First-principles data

With Boltzmann equation in r²SCAN+U, we obtain for SrMgMn(PO4)2 [P-1] an average phonon linewidth-to-frequency ratio at 300 K from the Boltzmann transport equation with r2SCAN+U of 9.29 %.